DFT results

According to r²SCAN, scheelite-type gadolinium vanadate has a unit cell volume (24 atoms) of 292.3 Å³.